Computed values

## Ba3AlN3 (P63/m)
r2SCAN results
modulus of elasticity in shear: 17 GPa
elastic modulus (E): 44 GPa

## α-Bi₂O₅Se
r2SCAN+rVV10 results
modulus of elasticity in shear: 25 GPa
elastic modulus (E): 65 GPa

## PdS₆V₃ (No. 2)
r2SCAN results
modulus of elasticity in shear: 34.3 GPa
elastic modulus (E): 87.6 GPa
Poisson's coefficient ν: 0.28
ρ: 4.33 g/cm3
bulk modulus under hydrostatic loading: 62.1 GPa
universal anisotropy index A^U: 1.2

## HoP (Fm-3m)
r2SCAN results
modulus of elasticity in shear: 67.9 GPa
elastic modulus (E): 164 GPa
Poisson's coefficient ν: 0.21
ρ: 7.28 g/cm3
bulk modulus under hydrostatic loading: 93.7 GPa
universal anisotropy index A^U: 0.42
experiment: density 7.304 g/cm³ (X-ray)

## YMg3N3 (P63/mmc)
r2SCAN results
modulus of elasticity in shear: 95 GPa
elastic modulus (E): 230 GPa

## FeLiMnO₄ (No. 91)
r2SCAN+U results
modulus of elasticity in shear: 74 GPa
elastic modulus (E): 188 GPa

## NbO (Pm-3m)
r2SCAN results
modulus of elasticity in shear: 158 GPa
elastic modulus (E): 394 GPa

## B₂CaNi₂ (No. 15)
r2SCAN results
modulus of elasticity in shear: 70.3 GPa
elastic modulus (E): 181 GPa
Poisson's coefficient ν: 0.29
ρ: 4.91 g/cm3
bulk modulus under hydrostatic loading: 139 GPa
universal anisotropy index A^U: 0.86

## AlNiTi₂ (No. 139)
r2SCAN results
modulus of elasticity in shear: 67.0 GPa
elastic modulus (E): 173 GPa
Poisson's coefficient ν: 0.29
ρ: 5.17 g/cm3
bulk modulus under hydrostatic loading: 135 GPa
universal anisotropy index A^U: 0.96

## AgCa₂Sr (No. 63)
r2SCAN results
modulus of elasticity in shear: 6.8 GPa
elastic modulus (E): 18.4 GPa
Poisson's coefficient ν: 0.35
ρ: 3.09 g/cm3
bulk modulus under hydrostatic loading: 20.6 GPa
universal anisotropy index A^U: 3.1

## BaGa₃Mg₅ (No. 63)
r2SCAN results
modulus of elasticity in shear: 24 GPa
elastic modulus (E): 60 GPa

## BaCaSb₄ (No. 6)
r2SCAN+rVV10 results
modulus of elasticity in shear: 19.8 GPa
elastic modulus (E): 50.2 GPa
Poisson's coefficient ν: 0.27
ρ: 5.72 g/cm3
bulk modulus under hydrostatic loading: 34.9 GPa
universal anisotropy index A^U: 0.91